DFT results

crystal, space group, case, theory, remark, result
Na3Pr2YO6, C2/m, -, G0W0@r2SCAN, 4f levels left out, calculated Eg^G₀W₀ 6.46 eV
Sc3Rh2Ga, P4/mmm, -, r²SCAN, -, volume-specific absorption cross-section σ_abs/V of a small sphere in H₂O (400–700 nm) 19 μm²/μm³; volume-specific absorption cross-section σ_abs/V of a small sphere in H₂O (700–1350 nm) 5.7 μm²/μm³
BeO(11-20)/CuGaS2(101) stack, -, -, r2SCAN+rVV10, -, separation work 0.336 J m⁻²; d_min (film–substrate) 2.08 Å; interface dipole potential -0.498 eV
Cu7Ag, Pmmm, interstitial F, BEEF-vdW, -, ΔV_rel(F_i) 17.3 Å3; net cell magnetic moment change ΔM for one added F atom 0.00 μ_B
orthorhombic MnNbTi, Imma, -, r²SCAN, -, titanium 3d density of states at the Fermi energy per eV per titanium atom 0.53; niobium 4d density of states at the Fermi energy per eV per niobium atom 0.57; manganese 3d density of states at the Fermi energy per eV per manganese atom 0.49
trigonal SnTl2F6, P-3m1, -, r²SCAN, -, ab-plane hole mass 2.2 m_e; mh* (∥ c) 18 m_e
a-Ge15As20Te20Se45 (at.%), -, -, r2SCAN+rVV10, a learned potential made the glass; its conductivities tend to be high, Cahill-Pohl lower limit to the thermal conductivity at room temperature 0.25 W/(m K); Cahill–Pohl κ_min in the high-temperature limit 0.25 W/(m K); longitudinal sound speed cL 2.13 km s⁻¹; shear wave speed 1.15 km s⁻¹
monoclinic AlAg2Ba2, C2/c, -, r²SCAN, -, interband contribution to ε2 at 0.5 eV 59; interband contribution to ε2 at 0.75 eV 46; interband contribution to ε2 at 1 eV 34; interband contribution to ε2 at 1.25 eV 28; interband contribution to ε2 at 1.5 eV 24; interband contribution to ε2 at 2 eV 15
C14H10N2NiO4S4, P-1, -, r2SCAN+rVV10 shifted to the HSE06 gap, -, calculated onset–gap separation (E_onset − E_gap) 0.07 eV; maximum theoretical PV efficiency for a 0.5-micrometer-thick absorber (direct absorption only) 23.7 %
CaLa2Ir, -, "(11-20) film, about 8 Å thick (on the ordered crystal's own axes), with Y for the outermost Ca", PBEsol, -, mean nearest-neighbor separation 2.927 Å; thickness between the outermost atoms 6.099 Å; minimum distance d_min from a substitution site to any atom in the rest of the slab 3.526 Å
ZrNb4, I4/m, -, r²SCAN, -, ρ 8.10 g cm⁻³; atomisation energy per atom 6.21 eV atom⁻¹; electronic DOS g(EF) 1.407 per eV per atom
orthorhombic Ga2PdYb, Cmcm, -, r²SCAN, -, F_vib(50 K) 22 meV atom⁻¹; F_vib(100 K) 16 meV atom⁻¹; F_vib(200 K) -10 meV atom⁻¹; F_vib(298 K) -47 meV atom⁻¹; F_vib(600 K) -205 meV atom⁻¹; F_vib(1000 K) -475 meV atom⁻¹